With r2SCAN, we obtain for GaAl3N2Sb2 (P-4m2) a ρ of 4.766 g/cm3, a nearest-neighbor distance averaged over all atoms of 2.267 angstrom, a cell length a of 3.179 angstrom, a unit cell dimension c of 14.55 angstrom and a mean bond length between the N site and its 4 nearest neighbours of 1.910 angstrom.
Calculations on Tb2FeNiC2 (P4_2/mcm) with r2SCAN yield a ρ of 8.13 g/cm3.
With r2SCAN, we obtain for LaCu4Al2 (I4/mmm) a ρ of 6.76 g/cm3, an energy relative to the most stable decomposition products of 37 meV per atom, a cohesive energy of 4.13 eV/atom and a density of states at the Fermi level of 0.40 per eV per atom.
With r2SCAN, we obtain for Ag4AlF7 (C2/m) (remark: elastically unstable) a ρ of 5.87 g/cm3.
Calculations on Sc2Co3Al (P6_3/mmc) with r2SCAN yield a ρ of 5.55 g/cm3.
With r2SCAN, we obtain for CsBa2Pd2Si15 (I-4) a ρ of 4.06 g/cm3, an energy relative to the most stable decomposition products of 54 meV per atom, a cohesive energy of 4.38 eV/atom and a density of states at the Fermi level of 0.25 per eV per atom.
With r2SCAN, we obtain for Zr2SiN4 (Fd-3m) a ρ of 5.36 g/cm3, an energy relative to the most stable decomposition products of 314 meV per atom, a cohesive energy of 6.35 eV/atom and a density of states at the Fermi level of 0.16 per eV per atom.
With r2SCAN, we obtain for PbTiF6 (Fm-3m) (-1.5% [001] uniaxial strain) a ρ of 3.837 g/cm3, a nearest-neighbor distance averaged over all atoms of 1.934 angstrom, a shortest F–neighbor distance in the first coordination shell of 1.863 angstrom, a distance from fluorine to the furthest atom in its first coordination sphere of 1.872 angstrom and a mean strain normal to the load axis of 0.146 %.
Calculations on HfTaFe4 (P-3m1) with r2SCAN yield a ρ of 11.52 g/cm3, an energy relative to the most stable decomposition products of 13 meV per atom, a cohesive energy of 5.65 eV/atom and a density of states at the Fermi level of 0.70 per eV per atom.
With r2SCAN, we obtain for MgBeTe2 (Pna2_1) a ρ of 4.31 g/cm3, an energy relative to the most stable decomposition products of 37 meV per atom and a cohesive energy of 3.24 eV/atom.
Calculations on Sr2Fe(CN)2 (Ibam) with r2SCAN yield a ρ of 4.71 g/cm3, an energy relative to the most stable decomposition products of 9 meV per atom and a cohesive energy of 5.33 eV/atom.
Calculations on Si–Al–B–O–N glass (18.8 at.% Si, 10 at.% Al, 8.1 at.% B, 60 at.% O and 3.2 at.% N) with r²SCAN+rVV10 (remark: a learned potential made the glass) yield a mass density of 2.324 g/cm3, a Young's modulus of elasticity of 74.538 GPa, an avg. CN of cations of 3.865, an average nearest-neighbor bond length of 1.626 angstrom and a ΔEf of -2.794 eV/atom.
With r2SCAN, we obtain for V3Al (Cmmm) a ρ of 5.446 g/cm3, a nearest-neighbor distance averaged over all atoms of 2.567 angstrom, a cell length a of 3.066 angstrom, a lattice parameter b of 4.239 angstrom, a unit cell dimension c of 8.435 angstrom and a mean bond length between the Al site and its 8 nearest neighbours of 2.640 angstrom.
Calculations on Ni2Ge3O8 (P2_1/c) with r²SCAN+U yield a ρ of 5.37 g/cm3 and an energy relative to the most stable decomposition products of 124 meV per atom.
With r2SCAN, we obtain for Si2O3Br2 (C2) a ρ of 2.87 g/cm3, an energy relative to the most stable decomposition products of 39 meV per atom and a cohesive energy of 5.16 eV/atom.
With r2SCAN, we obtain for CoFeNbTa glass (atomic ratio Co:Fe:Nb:Ta = 54:23:13:10) (remark: a learned potential made the glass) a mass density of 9.781 g/cm3, an average number of nearest neighbors per atom of 12.575, an average nearest-neighbor bond length of 2.635 angstrom and a ΔEf of 0.066 eV/atom.
With r2SCAN, we obtain for CeHf7O16 (P1) a ρ of 9.56 g/cm3, an energy relative to the most stable decomposition products of 35 meV per atom and a cohesive energy of 7.67 eV/atom.
Calculations on Ta4SnC2P (P-6m2) with r2SCAN yield a ρ of 12.77 g/cm3, a nearest-neighbor distance averaged over all atoms of 2.339 angstrom, a cell length a of 3.273 angstrom, a unit cell dimension c of 12.58 angstrom and a mean bond length between the Sn site and its 12 nearest neighbours of 3.124 angstrom.
Calculations on CoTi2WN5 (P-1) with r2SCAN yield a ρ of 7.15 g/cm3 and a cohesive energy of 6.05 eV/atom.
With r2SCAN, we obtain for PrP5 (P21/m) a ρ of 3.73 g/cm3 and an energy relative to the most stable decomposition products of -29 meV per atom.
With r2SCAN, we obtain for La2Rh5PdB4 (Pmmm) a ρ of 9.46 g/cm3, an energy relative to the most stable decomposition products of 69 meV per atom, a cohesive energy of 6.01 eV/atom and a density of states at the Fermi level of 0.35 per eV per atom.
Calculations on amorphous Si58Y29Ta13 oxynitride with 12% N with a learned potential yield a mass density of 4.043 g/cm3, a number density n of 72.719 atoms/nm³ and a cation coordination number (average) of 4.915.
With r²SCAN+rVV10, we obtain for AgSbTeSe glass (atomic ratio Ag:Sb:Te:Se = 23:23:27:27) (remark: a learned potential made the glass) a mass density of 6.279 g/cm3, a Young's modulus of elasticity of 26.953 GPa, an average number of nearest neighbors per atom of 3.787, an average nearest-neighbor bond length of 2.790 angstrom and a ΔEf of -0.073 eV/atom.
With r2SCAN, we obtain for Sn5S6 (C2/m) a ρ of 4.43 g/cm3, an energy relative to the most stable decomposition products of 64 meV per atom and a cohesive energy of 3.52 eV/atom.